First-principles data

* CuBaP [P2_13]: r2SCAN cell volume (12 atoms) 276.6 Å³